At the r2SCAN level, trigonal CaHfTeO6 (#149) shows a unit cell volume of 122.4 Å³ and a number of formula units Z of 1.
At the GFN1-xTB (tight binding) level, 24R-SiC shows a unit-cell volume (hexagonal axes) of 541.6 Å³ and a number of formula units Z of 24.
At the LDA level, monoclinic RuO4 (#15) shows a cell volume (20 atoms) of 253.2 Å³ and a volume per atom of 12.66 Å³.
At the r2SCAN level, orthorhombic Mn4Si3 (#23) shows a unit cell volume (Z = 6) of 539.7 Å³.
At the r2SCAN level, Li4ZnIrO6 (C2) shows a unit cell volume (24 atoms) of 212.9 Å³ and a volume per atom of 8.870 Å³.
At the PBE level, hcp Ir shows a cell volume V (2 atoms) of 29.17 Å³.
At the SevenNet-0 (machine-learned potential) level, tetragonal HfZrGe2O8 (#82) shows a unit cell volume of 256.4 Å³ and a number of formula units Z of 2.
According to PET-MAD-S 1.6 (machine-learned potential), tetragonal TiAlPt10P2 (#139) has a unit cell volume (Z = 2) of 422.9 Å³ and a volume per atom of 15.11 Å³.
According to r2SCAN, SrPt2S4 (P21/m) has a unit cell volume of 301.6 Å³ and a number of formula units Z of 2.
According to PBEsol, trigonal Ca2RuZn6 (#164) has a unit cell volume (Z = 1) of 157.7 Å³.
According to r²SCAN+D3(BJ), monoclinic Hf4S5Se3 (#8) has a unit cell volume of 561.5 Å³, a number of formula units Z of 2 and a volume per atom of 23.40 Å³.
At the PBEsol level, trigonal In3Ag2Co2Sb3 (#156) shows a unit cell volume of 206.8 Å³ and a number of atoms in the cell of 10.